Calculated properties

Sc<sub>2</sub>AgGa<sub>2</sub> in P4/mbm, No. 127; r²SCAN; compression modulus: 90 GPa
Sc<sub>6</sub>AgIn<sub>5</sub> in Cmmm, No. 65; r²SCAN; largest local spin moment inside an integration sphere: 0.30 Bohr magnetons
In2SiO5 in Pnnm; r²SCAN; compression modulus: 114 GPa
glassy ZrO<sub>2</sub>, substitutional H on the O site (H<sub>O</sub>), mean over sites, Fermi level at the valence band's top, against H2 molecules and O2 molecules; HSE06 (remark: this method failed its lab check; a learned potential made the glass); defect formation energy (q = +1): 0.63 eV; defect formation energy (q = 0): 5.21 eV
InCr<sub>5</sub>S<sub>8</sub> in C2/m, No. 12; MACE-MPA-0 (machine-learned potential); isotropic shear modulus μ (Hill approximation): 27.20 GPa; VRH-averaged elastic modulus E: 68.97 GPa; Poisson's ratio (Hill): 0.268; longitudinal acoustic velocity (polycrystalline average): 4.685 km s⁻¹; speed of sound (shear waves, polycrystal): 2.638 km s⁻¹; θ<sub>D</sub> from the mean sound velocity: 326.6 K
La<sub>5</sub>AsTe<sub>4</sub> in I4/mmm, No. 139; r2SCAN+rVV10; imaginary part of the interband dielectric function at 0.5 eV: 17; imaginary part of the interband dielectric function at 0.75 eV: 12; imaginary part of the interband dielectric function at 1 eV: 3.9; imaginary part of the interband dielectric function at 1.25 eV: 2.4; imaginary part of the interband dielectric function at 1.5 eV: 2.3; imaginary part of the interband dielectric function at 2 eV: 3.3
Hf<sub>4</sub>NiPd<sub>7</sub>Sn<sub>4</sub> in P-43m, No. 215; r²SCAN; unit-cell parameter a: 6.523 Å; crystal density: 11.92 g/cc; average nearest-neighbor distance: 2.800 Å
D023 ZrAl<sub>3</sub>; r²SCAN; Drude plasma frequency: 4.45 eV; root mean square (RMS) electron velocity on the Fermi surface: 7.44 ×10⁵ m/s; ρ<sub>0</sub> × λ: 19.3 ×10⁻¹⁶ Ω m²; smallest principal plasma frequency: 3.52 eV; ħω_p (max): 4.85 eV; ρλ product along the best axis: 16.3 ×10⁻¹⁶ Ω m²
CuSbTe in Pmn2<sub>1</sub>, No. 31; GGA-PBEsol; mean atomic volume: 23.3 Å³/atom
ULi₆S₆ in R3̄m; r²SCAN; E<sub>hull</sub>: 51 meV per atom; cohesive energy per atom: 3.97 eV/atom; crystal density: 2.77 g/cc; formation energy with SOC: -1.469 eV/atom
Y<sub>5</sub>Rh<sub>6</sub>Zn in Immm, No. 71; r²SCAN; bandwidth of hyperbolic dispersion: 0.00 eV; average interband ε₂ between 800 and 2500 nm: 44
InGa5P3Sb3 in P3m1, -3% biaxial strain in the (11-20) plane, other dimensions held; r²SCAN; average nearest-neighbor distance: 2.435 Å; minimum distance from Ga to its nearest neighbors: 2.319 Å; longest Ga–X distance (X = first-shell neighbor): 2.595 Å
Ba<sub>2</sub>CrSbO<sub>6</sub> in Fm-3m, No. 225, +1.5% biaxial strain in the (111) plane; TASK; net spin moment: 0.30 Bohr magnetons per atom
WMo<sub>3</sub>Se<sub>8</sub> in P-6m2, No. 187; Boltzmann equation in r2SCAN+rVV10 (remark: relaxed again to a volume 10% larger than its try's); coherence fraction κ<sub>C</sub>/(κ<sub>P</sub> + κ<sub>C</sub>) at room temperature from r2SCAN BTE calculations: 0.15 %; anisotropy factor κ<sub>lat</sub>(max)/κ<sub>lat</sub>(min) at room temperature from the BTE with the r2SCAN meta-GGA: 35.30; lowest directional κ<sub>L</sub> at room temperature (r2SCAN+vdW): 1.42 W/mK; mode-averaged phonon linewidth normalized by frequency at room temperature in r2SCAN with van der Waals corrections: 0.3 %; average κ<sub>L</sub> at room temperature (BTE, r2SCAN): 33.93 W/mK
NaHgNpCl6 in P312; HSE06; calculated E<sub>g</sub> (direct): 1.07 eV
Mg<sub>2</sub>Au<sub>3</sub>Zn<sub>3</sub> in Amm2, No. 38; r²SCAN; enthalpy of formation: -0.30 eV/atom